Computed values

[PBEsol+D3(BJ)] Rb₂Sb₂SSe₃ (space group P1): calculated band gap = 1.5 eV
[HSE06] Ca₃La₂UP₆ (space group C2/m): calculated band gap = 1.2 eV
[r2SCAN] La₂CrC₂ (space group C2/m): calculated band gap = 0.0 eV
[HSE06] BaSrOCl₂ (space group C2/m): calculated band gap = 5.0 eV
[HSE06] CaPt4P6 (space group C2/c): calculated band gap = 0.7 eV
[HSE06] ordered Ge₀.₅Si₀.₅C (space group P4̄m2), at 2.5 GPa: calculated band gap = 2.3 eV
[HSE06] Ca₂La₂MgTi₃O₁₂ (space group P2₁/c): calculated band gap = 3.5 eV
[MS-PBEl] Co₄CuIn₅ (space group P4/mmm): calculated band gap = 0.0 eV
[G0W0 from HSE06 with spin-orbit coupling] HgCdSeS (space group R3m), start: HSE06: calculated band gap = 0.9 eV
[LDA] YSc₂In₃Se₆ (space group C2/m): calculated band gap = 0.3 eV
[HSE06] YCrGeO5 (space group Pbam): calculated band gap = 4.8 eV
[r2SCAN+rVV10] GaRhCl6 (space group C2): calculated band gap = 2.2 eV
[r2SCAN] MgCdCo₂Te₄ (space group I4̄m2): calculated band gap = 0.0 eV
[r2SCAN] LiThNTe (space group R3̄m): calculated band gap = 1.4 eV
[HSE06] Co₂Ge (space group P4/nmm): calculated band gap = 0.0 eV; vs measured: Co2Ge (hexagonal, P63/mmc): band gap = 0 eV (metallic, no gap)
[HSE06] Fe₃Sn (space group P6₃/mmc), +1% uniaxial strain along [1-100], other dimensions held: calculated band gap = 0.0 eV